Simulation summary

La6S5 in C2/m
functional: r2SCAN+rVV10
remark: metallic, and in good metals electrons carry most of the heat
bulk over shear modulus: 1.95
longitudinal sound speed: 4.73 km/s
transverse sound speed: 2.61 km/s
mean sound speed: 2.91 km/s
Debye temperature: 287 K
minimum lattice thermal conductivity: 0.61 W/(m K)

BaPPt in P213
functional: r2SCAN meta-GGA
plasma energy: 1.7 eV
root mean square Fermi speed: 0.30 ×10⁶ m/s
coupling weighted logarithmic mean phonon energy: 16 meV
coupling weighted root mean square phonon energy: 22 meV
lambda times mean square phonon energy: 150 meV²
phonon energy below which half of lambda lies: 14 meV

Ca3WO6(001) (P21/c) deposited on HfO2(001) (P42/nmc)
functional: r2SCAN+rVV10 with HSE06 band edges
valence offset (film less substrate): 0.482 eV
conduction offset (film less substrate): -1.20 eV

orthorhombic F3Gd
functional: r2SCAN meta-GGA
calculated least direct gap slope with log volume: -6.37 eV
log moment slope with log volume: 0.01
hydrostatic bulk modulus: 123 GPa

Hg3PaSe2Br6 in C2/m
functional: r2SCAN+rVV10
calculated least direct gap: 0.30 eV
calculated band gap with spin-orbit coupling: 0.20 eV

Fr2PoCl6 in Fm-3m
functional: r2SCAN+rVV10 shifted to the HSE06 gap
refractive index at long wavelengths: 1.94
electronic permittivity: 3.76
refractive index at 589 nm: 2.00
Abbe number: 19
onset of direct absorption at 1 per μm: 4.30 eV
calculated onset above band gap: 0.21 eV

CaInBi2 in P4/mmm
functional: r2SCAN+rVV10
states at Fermi level with spin-orbit coupling: 0.40 per eV per atom

Si0.867Ir0.133C in F-43m, chemically disordered alloy
functional: r2SCAN meta-GGA
energy of formation: 0.0 eV per atom

Y3Zn3In2 in Cmcm
functional: r2SCAN meta-GGA
nearest neighbours (Zn–Zn): 2.49 Å
nearest neighbours (Zn–In): 2.68 Å
nearest neighbours (Y–Zn): 3.07 Å

RbNaInF5 in C2/c
functional: r2SCAN shifted to the HSE06 gap
refractive index at long wavelengths: 1.39
electronic permittivity: 1.93
refractive index at 589 nm: 1.40
birefringence at long wavelengths: 0.010
birefringence at 589 nm: 0.010
Abbe number: 84

InAlP2S8 in P222
functional: r2SCAN+rVV10
remark: has imaginary modes
most imaginary phonon frequency: -12 cm-1
highest phonon frequency: 599 cm-1
highest longitudinal phonon frequency at gamma: 599 cm-1

monoclinic HfO2, nitrogen-nitrogen pair (N_i–N_i)
functional: PBE0
remark: the host may rearrange around N_i–N_i(-4); N_i–N_i(-4) may not be converged; N_i(-3) can rearrange into a lower defect; the host may rearrange around N_i(-3); N_i can rearrange into a lower defect
binding energy (positive if they attract) (N_i(-3) + N_i(-1) → N_i–N_i(-4)): 1.11 eV

Ba4GaTaO8 in Cmmm
functional: r2SCAN meta-GGA
bulk modulus: 107 GPa

epsilon-NTi2 in P42/mnm, (100) biaxial strain, ε = -2.4%
functional: PBEsol+DMFT
largest lasting moment of a d shell in the paramagnet: 0.093 μB
largest instantaneous moment of a d shell: 1.561 μB
mass enhancement of the quasiparticles: 1.177

Ag3Cl8KZn2 in P-43m
functional: r2SCAN meta-GGA
energy above competing phases: 34 meV/atom

As4Ca3Sr2 in P21/c
functional: r2SCAN+rVV10
remark: without LO-TO splitting
top optical phonon: 240 cm⁻¹